BaYAuTeSe2 in Cmcm, holes by HSE06 with spin–orbit coupling → Seebeck coefficient α for a doping density of 1e+18/cm³ at 300 K 455 uV/K, Seebeck coefficient α for a doping density of 1e+19/cm³ at 300 K 263 uV/K, Seebeck coefficient α for a doping density of 1e+20/cm³ at 300 K 103 uV/K
tetragonal Hf₄Ni in I4/mmm by PBEsol+DMFT → maximum dynamically screened moment of a d shell in the paramagnetic state 0.106 μB, max. d-shell μ_inst 1.041 μB, quasiparticle mass renormalization 1.064
cubic SrPtGe in P2₁3 by r²SCAN+rVV10 → power reflection coefficient at 589 nm 49.37 %, index of refraction at 589 nm 2.852, extinction coefficient k at 589 nm 2.774, index of refraction at 193 nm 1.493, extinction coefficient k at 193 nm 1.466
orthorhombic PrCoAl₄ in Pmma by r2SCAN → Bader partial charge averaged over Pr sites 1.24 e, Bader partial charge averaged over Co sites -4.24 e, Bader partial charge averaged over Al sites 0.75 e
BiTeCl/MoTe₂ vdW heterojunction by r²SCAN+rVV10 (remark: unreliable, as it has next to no gap) → interlayer adhesion energy 12.07 meV Å⁻², interlayer spacing 3.528 angstrom, interfacial dipole 0.066 eV
tetragonal Cs₂TlCd₂Cl₇ in I4/mmm by r²SCAN+rVV10 → dNN(Cd–Cl) 2.57 angstrom, dNN(Cs–Cl) 3.44 angstrom, dNN(Tl–Cl) 3.56 angstrom
monoclinic NiRhSe₄ in P2/m by r²SCAN+rVV10 → bare intraband plasma frequency ħω_p 3.61 eV, minimum unscreened plasma energy over polarizations 2.71 eV, lowest bulk plasmon energy 21.40 eV, −ε′/ε″ (633 nm) 0.13, αs (opaque sample) 42 %, VLT (10 nm film) 24 %
trigonal Nb₃TeI₆Br in P3m1 by r²SCAN+rVV10 → computed energy gap 0.62 eV